Calculated properties

compound, symmetry, theory, result
Hf1 Ti2, C2/m, PBE, unit cell volume 229.8 Å³; number of atoms in the cell 12
O8 Sn1 Sr6, Fm-3m, HSE06, unit cell volume (60 atoms) 1036 Å³; volume per atom 17.27 Å³
W3Se4STe, Cm, r2SCAN+D3(BJ), unit cell volume 378.1 Å³; number of formula units Z 2
Pt3 Ti1, I4/mmm, PET-OMAD-S (machine-learned potential), unit cell volume (Z = 2) 119.0 Å³
Hf1 Sb1, P6_3/mmc, PET-OMAD-S (machine-learned potential), unit cell volume (8 atoms) 188.9 Å³
In2Ta3HS6, P-3c1, r2SCAN+rVV10, unit cell volume 486.5 Å³; number of atoms in the cell 24
Mo4 Nb1 Pt2 Ru1, P-4m2, SOGGA11, unit cell volume 125.1 Å³; number of atoms in the cell 8
HfWSi, Pnma, r2SCAN, unit cell volume (12 atoms) 197.0 Å³
Al6 Ga2 Ru1, P-62m, r2SCAN+SOC, unit cell volume (9 atoms) 142.3 Å³
A15 Mo3Os, Pm-3n, r2SCAN, unit cell volume 122.7 Å³; number of formula units Z 2
Cs2KCuF6, Fm-3m, HSE12, unit cell volume 727.8 Å³; number of formula units Z 4
Pb4SnS4Te, I4mm, PET-MAD-S 1.6 (machine-learned potential), unit cell volume (20 atoms) 578.0 Å³